Computed values

Gd2GeAt2 in R-3m
functional: r2SCAN+rVV10
calculated band gap: 0.40 eV

BaYbCu2P2 in P-3m1
functional: r2SCAN meta-GGA
minimum Cu–P interatomic distance: 2.34 angstrom
minimum Yb–P interatomic distance: 2.98 angstrom
minimum Ba–Cu interatomic distance: 3.35 angstrom

BiInS3 in Pnma, calculated at 300 K
functional: r2SCAN+rVV10
κL,a: 1.2 W/m-K
κL,b: 2.5 W/m-K
κ_lat (c axis): 0.96 W/m-K

A15 V3Pt in Pm-3n
functional: MEAM (force field)
frequency of the lowest Γ-point optical mode (negative values denote imaginary frequencies): 102.5 cm⁻¹

InSe in Pnnm
functional: r2SCAN + SOC
hole-band spin splitting: 0.00 meV
α (VB spin splitting): 0.00 eV Å
conduction-band spin splitting Δc: 0.00 meV
conduction-band spin-splitting constant α: 0.00 eV Å

Y8Si11 in Imm2, (013) slab, top layer Si, then Y
functional: r2SCAN meta-GGA
work function: 3.95 eV

MgAlON in Pca2_1
functional: r2SCAN meta-GGA
C11: 294 GPa
C12: 110 GPa
C13: 101 GPa
C22: 276 GPa
C23: 96.2 GPa
C33: 267 GPa

CuGePTe in R3m
functional: HSEsol
remark: without LO-TO splitting
highest phonon wavenumber at q = 0 (without LO–TO splitting): 362 cm⁻¹

Rh2Ga5 in C2/c
functional: r2SCAN meta-GGA
C11: 193 GPa
C12: 58.0 GPa
C13: 93.8 GPa
C22: 207 GPa
C23: 81.1 GPa
C33: 183 GPa

CaPb2SnTe4 in P2/m, Sn(Te)^{×} defect (next to 1 Ca, 3 Pb and 2 Sn), supercell of 32 atoms
functional: r2SCAN meta-GGA
remark: doubtful: the moment doesn't fit the electron count, so bands are partly filled on this k-mesh
net μ_spin per cell: 1.337 Bohr magnetons
highest spin moment of any atom: 0.273 Bohr magnetons

CSi9 in I-4
functional: PET-OMAD-S (machine-learned potential)
frequency of the lowest Γ-point optical mode (negative values denote imaginary frequencies): 171.7 cm⁻¹
direction-averaged lattice contribution to the thermal conductivity at room temperature: 58.03 W/m-K
phonon thermal conductivity perpendicular to the c-axis at room temperature: 58.56 W/m-K
κL,c(300 K): 56.97 W/m-K
directionally averaged lattice thermal conductivity at room temperature without isotope scattering: 59.82 W/m-K

Cs2AgInCl6 double perovskite
functional: r2SCAN meta-GGA
εs: 8.4

CsCl-type ZrPd, (100) slab, top layer Zr, then Pd and, on the other side, top layer Pd, then Zr
functional: r2SCAN meta-GGA
γ_avg: 1.83 J/m^2
mean tensile surface stress averaged over in-plane directions: 1.1 N/m

amorphous Si0.1Al0.07Te0.83O1.965
functional: r2SCAN+rVV10
remark: a learned potential made the glass
harmonic vibrational heat capacity per unit mass at 100 K: 0.189 kJ/(kg K)
harmonic vibrational heat capacity per unit mass at 150 K: 0.264 kJ/(kg K)
harmonic vibrational heat capacity per unit mass at 200 K: 0.320 kJ/(kg K)
harmonic vibrational heat capacity per unit mass at 250 K: 0.363 kJ/(kg K)
harmonic vibrational heat capacity per unit mass at room temperature: 0.395 kJ/(kg K)
harmonic vibrational heat capacity per unit mass at 400 K: 0.437 kJ/(kg K)

LaY2Sn7 in Cmmm
functional: r2SCAN meta-GGA
ρ × λ (worst axis): 32.3 ×10⁻¹⁶ Ω m²

Tl2MnSiSe4 in I-42m, (100) slab, 11.9 Å slab
functional: HSE06 hybrid DFT
remark: not the ground state
specific surface energy: 0.14 J/m^2